{"compound": "RbAg2MnCl8", "space_group": "P-1, no. 2", "method": "r2SCAN+U+rVV10", "electron effective mass at 18° from [11−1] [mₑ]": 2.3, "electron effective mass at 5° from [1−1−1] [mₑ]": 8.9}
{"compound": "B2 VRu", "system": "relaxed from P4/mmm", "method": "RPA@r2SCAN", "heat of formation [eV per atom]": -0.3}
{"compound": "La2Ni2Zn (100) surface", "space_group": "Immm, no. 71", "system": "4.3 Å thick film", "method": "HSE12s+SOC", "density of states within about 0.2 eV of the Fermi energy [states/eV per atom]": 1.027}
{"compound": "Yb2Te2S2O13", "space_group": "P-1", "method": "r²SCAN", "largest sphere-integrated spin magnetic moment [μB]": 0.95}
{"compound": "C54 TiGe2", "method": "PBEsol", "bulk modulus [GPa]": 126}
{"compound": "ZrTiTe4", "space_group": "P2/m", "system": "-1.2% biaxial strain in the (100) plane", "method": "rVV10", "V/N [Å³ per atom]": 29}
{"compound": "PaPt2Zn", "space_group": "R-3m, no. 166", "method": "r²SCAN", "interband ε_2 averaged over 800–2500 nm": 34}
{"compound": "HfSnF6", "space_group": "Fm-3m, no. 225", "method": "r²SCAN", "remark": "has imaginary modes; without LO-TO splitting", "highest phonon wavenumber at q = 0 (without LO–TO splitting) [cm^-1]": 618}